First-principles data

SnO (Pmn2$_1$), freestanding sheet, 3L by LDA → cleavage energy 0.39 J/m²
Sb$_2$SeTe$_2$ (R-3m), freestanding sheet, 1L nanosheet by PBE+D3(BJ) → cleavage energy 0.46 J/m²
ordered GeS$_{0.5}$Se$_{0.5}$ (P2$_1$/m), freestanding sheet, 1L nanosheet by LDA → cleavage energy 0.49 J/m²
BiInSe$_3$ (R3m), freestanding sheet, 3L by PET-MAD-S 1.6+D3(BJ) (machine-learned potential) → cleavage energy 0.40 J/m²
WMoS$_3$Se (Cm), freestanding sheet, 1L nanosheet by PBE+D3(BJ) → cleavage energy 0.56 J/m²
2H-TaS$_2$, freestanding sheet, 4L by vdW-DF-cx → cleavage energy 0.47 J/m²
TiSnSe$_4$ (P2/m), freestanding sheet, 4L by GGA-PBE (remark: doubtful: it includes the strain energy of another functional's geometry) → cleavage energy 0.03 J/m²
Zr$_3$Se$_2$S$_4$ (P-1), freestanding sheet, 2L by PBE+D3(BJ) → cleavage energy 0.43 J/m²
Zn$_2$PBr (R3m), freestanding sheet, 4L by PET-OMAD-S+D3(BJ) (machine-learned potential) → cleavage energy 0.45 J/m²
C (R-3m), freestanding sheet, 4L by LDA → cleavage energy 0.20 J/m²
MgPbO2 (P4mm), sheet, 1 layer by MACE-MPA-0+D3(BJ) (machine-learned potential) → cleavage energy 0.51 J/m²
TiS$_3$ (P2$_1$/m), freestanding sheet, 1L nanosheet by optB88-vdW → cleavage energy 0.43 J/m²
HfSn2S6 (R-3), sheet, 1 layer by PBE+D3(BJ) → cleavage energy 0.33 J/m²
TiSSe (P3m1), freestanding sheet, 1L nanosheet by LDA → cleavage energy 0.30 J/m²
MoO$_3$-II, freestanding sheet, 1L nanosheet by vdW-DF-cx → cleavage energy 0.36 J/m²
InBr$_3$ (C2/m), freestanding sheet, 1L nanosheet by PET-OMat-S+D3(BJ) (machine-learned potential) → cleavage energy 0.18 J/m²